1. MnBaF6 (R-3m): PBE cell volume (hexagonal axes) 347.0 Å³, number of formula units Z 3, volume per atom 14.46 Å³
2. PtTiSe2Te2 (Cm): r2SCAN+D3(BJ) cell volume (Z = 2) 288.7 Å³
3. Zn5SbO7F (Cm): HSE06 cell volume 955.1 Å³, number of formula units Z 6, volume per atom 11.37 Å³
4. Na2AgZrO4 (C2/m): r²SCAN cell volume (Z = 2) 201.6 Å³
5. NbAuCs2S4 (P21/m): r2SCAN+rVV10 cell volume (Z = 2) 504.3 Å³
6. Bi2Ga2Fr2O (C2/m): r²SCAN cell volume 472.1 Å³, number of formula units Z 2
7. CdIn6Sr2 (P-3m1): PBEsol cell volume 243.6 Å³, number of formula units Z 1, volume per atom 27.07 Å³
8. rock-salt GaAs (Fm-3m): PBE cell volume 161.7 Å³, number of atoms in the cell 8, volume per atom 20.22 Å³